Calculated properties

| formula | space group | system | theory | remark | E_form [eV/atom] | measured |
|---|---|---|---|---|---|---|
| UGe2 | Cmmm | - | HSE06 | doubtful: it includes the strain energy of another functional's geometry | -0.5 | formation enthalpy = -20.9 kcal/mol, or -0.302 eV/atom (298 K) |
| TiVGeC | P-3m1 | - | r²SCAN | - | -0.7 | - |
| Sc6CuAuAl4 | I4/mmm | - | HSE06 | - | -0.5 | - |
| LiOsF6 | R-3 | - | r²SCAN | - | -2.4 | - |
| Rb3LiCr2Br9 | P-3m1 | - | r²SCAN+U+rVV10 | - | -1.5 | - |
| ZrFeB4 | Pbam | - | r²SCAN | - | -0.6 | - |
| BaHo2Te4 | Pnma | - | r²SCAN+rVV10 | - | -1.8 | - |
| In6N2P3As | P3m1 | - | PBEsol | - | 0.0 | - |
| AgZn2GaS4 | I-42m | - | r²SCAN | - | -0.8 | - |
| Y2Cr2C3 | C2/m | - | LDA | doubtful: it includes the strain energy of another functional's geometry | -0.4 | - |
| Ti2TaW3 | P3m1 | - | MACE-MPA-0 (machine-learned potential) | - | -0.1 | - |
| TiNi2B4 | Immm | - | r²SCAN | - | -0.6 | - |
| V2Ti2S5Se3 | Pm | - | rev-vdW-DF2 | - | -1.1 | - |
| CoTi2O4 | Fd-3m | - | BEEF-vdW | doubtful | -2.4 | - |
| Na2CoGeO4 | Pc | - | r²SCAN+U | - | -1.8 | - |
| SmPd2Al3 | P6/mmm | - | r²SCAN | - | -0.9 | - |
| La2NiIn4Ge2 | I4/mmm | - | PBEsol | - | -0.5 | - |
| KAgAsCl6 | C2 | - | HSE06 | - | -0.9 | - |
| Zr2SnPt | Amm2 | superlattice period 3 + 3 | MACE-MPA-0 (machine-learned potential) | - | -0.7 | - |
| CdZnSe2 | I-42d | - | GAM | - | -0.5 | - |
| Bi2ZrO5 | Cmc2_1 | - | optB86b-vdW | doubtful: it includes the strain energy of another functional's geometry | -2.1 | - |
| Na2AgF4 | P2_1/c | - | r²SCAN | - | -2.3 | - |
| Ti3MoIr | Cmcm | - | r²SCAN | - | -0.6 | - |
| AgCuSc2S4 | I-42m | - | PET-OMAD-S (machine-learned potential) | - | -1.2 | - |
| CrP2Se6 | R3 | - | LDA | doubtful: it includes the strain energy of another functional's geometry | -0.1 | - |
| B4NP2As | P3m1 | - | WC | - | -0.2 | - |
| YCmSe3 | Cmcm | - | r²SCAN+rVV10 | - | -2.1 | - |
| ordered Ta0.5Nb0.5 | P2_1/m | - | PET-OMat-S (machine-learned potential) | - | 0.0 | - |
| RbLi2CeBr6 | R-3 | - | r²SCAN+U | - | -2.0 | - |
| Cs8Au3Cl4F | R-3m | - | r²SCAN+rVV10 | - | -1.6 | - |
| NiCoO3 | R-3 | - | r²SCAN+U | - | -1.0 | - |
| MoGe | P213 | - | r²SCAN | - | -0.1 | - |